{"compound": "NbMoS4", "system": "two-dimensional structure, +4% biaxial strain in its plane", "method": "r2SCAN meta-GGA", "density of states within about 0.2 eV of the Fermi energy [states/eV per atom]": 0.382, "energy relative to the unstrained structure [meV atom⁻¹]": 45.25, "mean in-plane stress (σ_xx + σ_yy)/2 (negative in compression) [N/m]": 5.567}
{"compound": "AgCu2SbTe4", "space_group": "I-42m", "system": "at 6 GPa", "method": "TASK", "density of states within about 0.2 eV of the Fermi energy [states/eV per atom]": 0.077}